1. CaCdB2O5 [P1]: r²SCANh computed least direct gap 4.73 eV, density 4.07 g/cm³
2. Pt2GeSiTe2 [Cm]: r²SCAN+rVV10 density 9.90 g/cm³, energy above competing phases 51 meV/atom, cohesive energy 4.85 eV/atom, states at Fermi level 0.076 per eV per atom
3. Cu2La [P6/mmm], under 2.5 GPa pressure: r²SCAN phonon-limited resistivity at 300 K 19 μΩ cm
4. γ-CuTi-type AgZr: PBE density of states within about 0.2 eV of the Fermi level 0.578 states/eV per atom, mean Fermi velocity 4.823 10⁵ m/s